DFT results

We ran DFT-r2SCAN on Y6SnSe2S3 (C2/m) and found that its Bader volume averaged over Y sites is 16.0 Å³, its Bader volume averaged over Sn sites is 38.2 Å³, its Bader volume averaged over Se sites is 32.1 Å³ and its Bader volume averaged over S sites is 28.0 Å³.
When TiTaO4 (P21/c) is calculated with r2SCAN+U, the DOS effective mass md* of the conduction band is 1.4 m_e, the NC (300 K) is 4.2e+19 cm^-3, the spacing of the two lowest conduction bands in the spin channel of the CBM is 0.01 eV, the effective mass of holes is 7.3 m_e, the mh* (DOS) is 20 m_e and the valence band effective density of states Nv at 300 K is 2.2e+21 cm^-3.
When I4/mmm Mn2Au(001) on P-3m1 BaMg2As2(0001) is calculated with r2SCAN+rVV10 (remark: this method failed a lab check: work of separation), the ideal work of separation (W_sep) is 1.48 J/m^2.
We ran r2SCAN+rVV10 on Cs2ZrI5Br (I4mm) and found that its effective mass of conduction electrons within the a–b plane is 0.88 m_e and its electron effective mass along [001] is 22 m_e.
We ran DFT-r2SCAN on WRu27Si26 (Pm-3m) and found that its elastic shear modulus is 131 GPa and its elastic modulus (E) is 340 GPa.
We ran CAM-B3LYP on rhombohedral ErOF and found that its calculated band-gap energy is 9.4 eV.
When SrCu2Si2 (I4/mmm) (spin-orbit: if heavy) is calculated with phonons alone in r2SCAN, at 300 K, the intrinsic (phonon-limited) resistivity ρ at 300 K is 10.05 μΩ cm and the electron MFP at 300 K (r²SCAN, incl. SOC correction if any) is 12.7 nm.
When ScSiS3 (P-31m) is calculated with HSE06+D3, the density is 2.573 g/cm³, the average nearest-neighbor distance ⟨dNN⟩ is 2.231 Å, the unit-cell edge length a is 6.181 Å, the c-axis lattice parameter is 6.600 Å and the average distance from the S site to the atoms in its nearest-neighbour shell is 2.134 Å.
We ran DFT-r2SCAN on La5YIn3 (P63/mcm) and found that its elastic shear modulus is 18.0 GPa, its elastic modulus (E) is 46.8 GPa, its ν is 0.30, its density is 6.45 g/cm³, its bulk modulus is 38.7 GPa and its universal anisotropy index (5G_V/GR + KV/KR − 6) is 0.86.
We ran DFT-r2SCAN on Y2MnAgC (P4/mmm) and found that its mean Bader effective charge QB of Y is 1.69 e, its mean Bader effective charge QB of Mn is 0.29 e, its mean Bader effective charge QB of Ag is -1.61 e and its mean Bader effective charge QB of C is -2.06 e.
We ran DFT-r2SCAN on 193Ir Mössbauer spectroscopy of La2Ir3PtP4 (P-4m2) and found that its site-averaged isomer shift δIS (rel. to Ir metal) is -0.03 mm/s.
We ran DFT-r2SCAN on Y4RhIr3 (P4/mmm) and found that its Fermi-level density of states is 0.30 per eV per atom.